With r2SCAN+rVV10, we obtain for ScSbTe (Pnma) an elastic constant C44 of 39.2 GPa, an elastic constant C55 of 39.1 GPa and an elastic constant C66 of 62.4 GPa.

Calculations on Au(i) diffusion in C (diamond-cubic, singly positive) with RPA+ on r2SCAN's orbitals yield a migration barrier in all three dimensions of 5.05 eV.

With r2SCAN, we obtain for Al5Co2Zr3 (P4/mbm, No. 127) a modulus of rigidity of 90.4 GPa, a Young modulus of 222 GPa, a Poisson ratio of 0.23, a ρ of 5.41 g/cm^3, a bulk modulus of 136 GPa and a Ranganathan–Ostoja-Starzewski anisotropy index of 0.16.

Calculations on CuSc3 (Cmcm, No. 63) with r2SCAN yield a ΔE_f of -0.1 eV per atom.

With r2SCAN, we obtain for the (110) surface plane of Ti5Si4 (P41212, No. 92) (outermost layer half a plane of Ti, subsurface 2 Si) an E_vac − E_F of 3.6 eV.

With r2SCAN+rVV10, we obtain for Cu3TaTe4(100) with a BaZrO3(100) overlayer an ideal work of separation (W_sep) of 0.866 J/m², a shortest interfacial contact distance of 1.84 Å and an interfacial dipole energy of -1.09 eV.

Calculations on Ba2SrIrO6 (C2/m) with HSE06 yield a ΔE_f of -2.1 eV per atom.

Calculations on Nb2Rh2AlSb (I-42d) with MS0 yield a V/N of 18 A^3/atom.

Calculations on InAgScCa (F-43m, No. 216) with r2SCAN yield an average atomic basin volume of calcium from Bader analysis of 13.8 Å^3, an average atomic basin volume of scandium from Bader analysis of 14.3 Å^3, an average atomic basin volume of silver from Bader analysis of 30.5 Å^3 and an average atomic basin volume of indium from Bader analysis of 36.0 Å^3.

Calculations on the (11-20) surface plane of Au2ScMgSi2 (P-6m2, No. 187) (4.2-Å-thick slab) with r2SCAN yield an avg. NN distance r_NN of 2.590 Å, a geometric slab thickness excluding atomic radii of 2.283 Å and a min. internuclear distance of 2.496 Å.

With r2SCAN, we obtain for Zn9Ti2La (R-3m, No. 166) a worst-axis ρ_0λ of 44.0 ×10⁻¹⁶ Ω m².

With r2SCAN+D3(BJ), we obtain for NH4At (Imm2, No. 44) (+2% (001) biaxial strain) a softest optical mode frequency at q = 0 (negative if unstable) of -105.7 cm-1, a mean clamped-ion dielectric constant of 3.119 and an orientationally averaged refractive index in the long-wavelength limit of 1.766.

Calculations on NaKCsSb (P-3m1, No. 164) with r2SCAN+rVV10 yield an average on-site IFC (Cs) of 27 N/m, an average on-site IFC (K) of 24 N/m, an average on-site IFC (Na) of 24 N/m and an average on-site IFC (Sb) of 44 N/m.

With r2SCAN, we obtain for SnUO (P4/nmm, No. 129) a ΔE_f of -2.0 eV per atom.

With HSE06, we obtain for La4O4TeS (Cmmm, No. 65) a softest optical mode frequency at q = 0 (negative if unstable) of 35.37 cm-1.

With r2SCAN, we obtain for ordered NaIn0.75Al0.25S2 (R-3m, No. 166) a m* of holes parallel to the (001) plane of 0.62 m0 and a c-axis hole effective mass of 12 m0.

Calculations on PuMgI6 (P-31m, No. 162) with r2SCAN+rVV10 yield a n(Pu 6d) per atom summed over filled states of 2.4, a n(Pu 5f) per atom summed over filled states of 5.1, a Pu 5f-band center vs. VBM (occupied states) of -1.59 eV, a n(I 5p) per atom summed over filled states of 5.3 and an I 5p-band center vs. VBM (occupied states) of -1.59 eV.

Calculations on AuBaTeF (P4/nmm, No. 129) with r2SCAN with spin–orbit coupling (remark: The undoped crystal's own electrons and holes change the coefficient by 10 μV/K or more up to 10¹⁸ per cm³ at 900 K, and the second set's often at heavier doping and lower temperature too. Those values hang on the gap, and on giving electrons and holes the same relaxation time. r2SCAN usually makes a gap too narrow. HSE06 gives these bands a gap of 1.33 eV) yield a Seebeck coefficient along a at zero doping and T = 600 K of -178 μV/K, a Seebeck coefficient along a at zero doping and T = 900 K of -126 μV/K, a Seebeck tensor component S_cc at 600 K without doping of -774 μV/K and a Seebeck tensor component S_cc at 900 K without doping of -526 μV/K.

Calculations on Al(111)/Ta-ended TaN(0001) (tungsten carbide structure) with r2SCAN+rVV10 (remark: this method failed its lab check) yield a separation work of 4.40 J/m², a work of adhesion (capped at twice the metal surface energy) of 2.06 J/m² and a wetting angle θ of 0 deg.

With r2SCAN, we obtain for ZnTi2O10P2 (Fdd2, No. 43) a vibrational Helmholtz energy A_vib at 50 K of 87 meV atom⁻¹, a vibrational Helmholtz energy A_vib at 100 K of 85 meV atom⁻¹, a vibrational Helmholtz energy A_vib at 200 K of 77 meV atom⁻¹, a vibrational Helmholtz energy A_vib at 298 K of 62 meV atom⁻¹, a vibrational Helmholtz energy A_vib at 600 K of -14 meV atom⁻¹ and a vibrational Helmholtz energy A_vib at 1000 K of -168 meV atom⁻¹.

Calculations on K2In2GeO6 (C2/m) with r2SCAN yield a V_zz(K) of -4.90 ×10²¹ V/m², a (V_xx − V_yy)/V_zz at the K site of 0.12, an absolute value of eQV_zz/h at the potassium nucleus of 7.14 MHz, a highest K NQR frequency of 3.58 MHz, a V_zz(In) of 8.40 ×10²¹ V/m² and a (V_xx − V_yy)/V_zz at the In site of 0.04.

Calculations on GaRh3Ni (Cmcm, No. 63) with r2SCAN with spin–orbit coupling yield an orbital moment μ_L of Ni for spins parallel to the c axis of 0.043 μ_B and an orbital magnetic moment of nickel with spins along the a axis of 0.047 μ_B.

With r2SCAN+rVV10, we obtain for HfAg2RbBr8 (P-1, No. 2) an electronic density of states at the Fermi level N(E_F) of 0.19 per eV per atom.

Calculations on NaHgAlCl6 (C2) with r2SCAN+rVV10 yield a calculated bandgap of 3.8 eV.

Calculations on Pd2RuTa (P4/mmm, No. 123) with r2SCAN yield an elastic constant C11 of 368 GPa, an elastic constant C12 of 224 GPa, an elastic constant C13 of 179 GPa, an elastic constant C33 of 383 GPa, an elastic constant C44 of 146 GPa and an elastic constant C66 of 166 GPa.

Calculations on ZnGeAsP (R3m) (at 600 K) with r2SCAN yield a size of cubic forces relative to harmonic forces in per cent for classical thermal motion of 23, a percentage of the inverse lifetime of heat-carrying phonons due to four-phonon collisions of 20 and a wave-like tunneling share of κ_L in percent of 1.

Calculations on V3S4 (C2/m, No. 12) with r2SCAN yield a calculated bandgap of 0.0 eV.

With r2SCAN+rVV10, we obtain for MnN2Br2 (C2/m, No. 12) an avg. Bader charge (Mn) of 1.32 e, an avg. Bader charge (N) of -0.01 e and an avg. Bader charge (Br) of -0.65 e.

With HSE06, we obtain for an Au(Cu) center (site 1 of 2) in Nb2Cu3O8 (P-1, No. 2) (substituted fraction x = 1/6) (remark: not the ground state) a calculated energy gap between occupied and unoccupied states of 1.557 eV, a net spin magnetic moment per cell of 4 μ_B and a highest spin magnetic moment among all atomic sites of 0.760 μ_B.

Calculations on V2ZrCaO8 (I-4m2, No. 119) with r2SCAN yield a root-mean-square displacement of Ca along one axis at 0 K of 0.044 Å, a root-mean-square displacement of Zr along one axis at 0 K of 0.034 Å, a root-mean-square displacement of V along one axis at 0 K of 0.037 Å and a root-mean-square displacement of O along one axis at 0 K of 0.061 Å.

With r2SCAN with HSE06 band edges, we obtain for a Va(Zn) center in orthorhombic Zn2BaAs2 (Wyck. 4c, x/a = 0.1, y/b = 0.25, z/c = 0.05) a (0/-1) defect level above the top of the valence band of 0.01 eV, a (0/-1) defect level below the bottom of the conduction band of 0.77 eV, a (-1/-2) defect level above the top of the valence band of 0.04 eV and a (-1/-2) defect level below the bottom of the conduction band of 0.74 eV.

With r2SCAN, we obtain for Ni4V5P4 (I4/m, No. 87) a V/N of 12 A^3/atom.